Simulation summary

Ag4Pd4Ge (space group I4/mmm) / MACE-MPA-0 (machine-learned potential) / volume 16.5 Å³/atom
discandium trisulfide (space group Fddd), hydrogen interstitial (H(i)) / HSE / transition level above valence band (+1/0) 1.97 eV / transition level below conduction band (+1/0) 0.02 eV
LaIr2Zn9 (space group I4_1/amd) / r²SCAN / nearest neighbours (Ir–Zn) 2.57 Å / nearest neighbours (La–Zn) 3.32 Å
LiSr2(SO4)2(OH) (space group P3_1) / a learned potential, on slabs that it relaxed and DFT didn't / mean surface energy of the equilibrium shape, from slabs that a learned potential relaxed and DFT didn't 0.49 J/m² / share of the equilibrium shape on its main form of face, from slabs that a learned potential relaxed and DFT didn't 42 % / flatness of the equilibrium shape, from slabs that a learned potential relaxed and DFT didn't 1 / elongation of the equilibrium shape, from slabs that a learned potential relaxed and DFT didn't 2.53 / sphericity of the equilibrium shape, from slabs that a learned potential relaxed and DFT didn't 0.85
V6WFe (space group Amm2) / HISS / calculated band gap 0.00 eV
Cu6Sn5 (space group C2/c) / r²SCAN / density 8.33 g/cm³ / energy above competing phases 19 meV/atom / cohesive energy 3.59 eV/atom / states at Fermi level 0.30 per eV per atom [measured: Cu6Sn5 (η, P63/mmc): density 8.28 g/cm³ (298 K)]
amorphous ZrO1.45N0.36/Ge interface / r²SCAN (remark: a learned potential made the glass; this method failed its lab check) / insulator density 5.311 g/cm³ / insulator's optical permittivity 5.245
KBaMnCl5 (space group C2/c) / r2SCAN+U+rVV10 / hole mass (at 4° from the normal to the bc plane) 3.6 m_e / hole mass (along b) 12 m_e / hole mass (at 4° from c) 12 m_e
CaAsO3 (space group P-1) / r²SCAN / elastic constant (C45) 4.8 GPa / elastic constant (C46) 4.1 GPa / elastic constant (C56) 10.8 GPa
Fe3Al2Si4 (space group Cmcm) / PET-OMat-S (machine-learned potential) / formation energy -0.42 eV/atom
MoAl5 on AlN(10-10) / r2SCAN with HSE06 band edges (remark: this method failed its lab check) / electron barrier 2.20 eV / hole barrier 3.41 eV
amorphous As19S73Te8 / r2SCAN with HSE06's shift (remark: a learned potential made the glass) / refractive index at 1550 nm 2.452
yttrium cyanamide (space group R-3c), hydrogen interstitial (H(i)), under the most favorable growth conditions for the defect / r2SCAN with HSE06 band edges / formation energy with Fermi level at valence band top (charge +1) -1.05 eV / formation energy with Fermi level at valence band top (charge 0) 2.46 eV / formation energy with Fermi level at valence band top (charge -1) 4.88 eV
TiV3Se8 (space group R-3m) / r2SCAN+rVV10 / electrons per atom (filled shells, Ti 3d) 2.7 / band centre from the Fermi level (filled shells, Ti 3d) -2.72 eV / electrons per atom (filled shells, V 3d) 3.8 / band centre from the Fermi level (filled shells, V 3d) -2.25 eV / electrons per atom (filled shells, Se 4p) 4.4 / band centre from the Fermi level (filled shells, Se 4p) -2.96 eV
BaZn2Sn2 (space group P4/nmm), neutral zinc vacancy defect (Vac(Zn)), 2a site (0.75, 0.25, 0), Zn-rich conditions / r²SCAN / formation energy 0.67 eV
Na4MgH6 (space group Cc) / r²SCAN / formation energy -0.23 eV/atom
a-SiO (atomic ratio Si:O = 33.3:66.7), strontium-for-silicon substitution (Sr(Si)) / HSE (remark: this method failed its lab check; a learned potential made the glass; HSE06 spreads holes too much in silica) / standard deviation over sites of the transition level above valence band (-1/-2) 0.52 eV
V4WMn3 (space group P4/mmm) / r²SCAN (remark: metallic, and in good metals electrons carry most of the heat) / bulk over shear modulus 1.20 / longitudinal sound speed 5.41 km/s / transverse sound speed 3.40 km/s / mean sound speed 3.74 km/s / Debye temperature 467 K / minimum lattice thermal conductivity 1.2 W/(m K)
MnCoPtAl (space group F-43m) / r²SCAN / magnetisation 1.10 T / spin polarisation at Fermi level 74 %
Sr2Cu3O5 (space group Cmmm), vacancy-mediated strontium self-diffusion, ion charge: 2, path: the easiest / HSE06 on a learned potential's paths / migration barrier 2.66 eV
ZrNb2C2 (space group Immm) / r²SCAN / states at the Fermi level per eV per atom of its element (Zr 4d) 0.29 / states at the Fermi level per eV per atom of its element (Nb 4d) 0.48 / states at the Fermi level per eV per atom of its element (C 2p) 0.067
Sc2HfZrO (space group P4/mmm) / r²SCAN / electrons per atom (filled shells, Sc 3d) 1.8 / band centre from the Fermi level (filled shells, Sc 3d) -1.58 eV / electrons per atom (filled shells, Hf 5d) 3.0 / band centre from the Fermi level (filled shells, Hf 5d) -1.02 eV / electrons per atom (filled shells, Zr 4d) 3.2 / band centre from the Fermi level (filled shells, Zr 4d) -1.31 eV
Li3Ni4SbO8 (space group C2/m) / HSE / calculated band gap 3.29 eV
Ba3AlS5 (space group I4/mcm) / r2SCAN+rVV10 / volume 26.8 Å³/atom
Sn4SiGe5 (space group Imm2), -3% biaxial strain in (010), no Poisson relaxation / GGA-PBEsol / density of states within about 0.2 eV of the Fermi level 0.090 states/eV per atom / energy relative to the unstrained cell 20.81 meV/atom / mean in-plane stress, positive in tension -4.380 GPa
MgZn2S3 (space group Cmc2_1) / r²SCAN / energy above hull 17 meV/atom / cohesive energy 3.45 eV/atom / density 3.37 g/cm³
a-Ga–Ge–Se (15 at.% Ga, 30 at.% Ge and 55 at.% Se) / r2SCAN+rVV10 (remark: a learned potential made the glass; this method failed its lab check; its conductivities tend to be low) / Allen-Feldman thermal conductivity (100 K) 0.174 W/(m K) / Allen-Feldman thermal conductivity (150 K) 0.189 W/(m K) / Allen-Feldman thermal conductivity (200 K) 0.196 W/(m K) / Allen-Feldman thermal conductivity (250 K) 0.199 W/(m K) / Allen-Feldman thermal conductivity (400 K) 0.203 W/(m K) / Allen-Feldman thermal conductivity (500 K) 0.204 W/(m K)
HfNiGe (space group P4/nmm), constrained to the TaNiGe lattice / GGA-PBEsol / calculated band gap 0.00 eV
BeZnGe2As4 (space group I-42m), beryllium vacancy defect (Vac(Be)), under the most favorable growth conditions for the defect / r2SCAN with HSE06 band edges (remark: further charges may be stable) / formation energy with Fermi level in mid gap 1.73 eV
H-terminated diamond(111) with a ScSi overlayer / r2SCAN with HSE06 band edges (remark: this method failed its lab check) / electron barrier 4.42 eV / hole barrier 0.88 eV
Li2Mn3SnO8 (space group Cmc2_1) / r2SCAN+U / magnetic moment 0.21 μB/atom
CaPdF4 (space group I4/mcm), electrons / PBEsol on HSE06 bands (remark: The power factor isn't converged with the carriers' mesh of wavevectors; At their thermal speed the carriers would travel less than 0.5 nm between collisions, so transport in bands, which the calculation assumes, doesn't hold) / conductivity mass at 300 K (a) 3.4 m_e / conductivity mass at 300 K (c) 1.1 m_e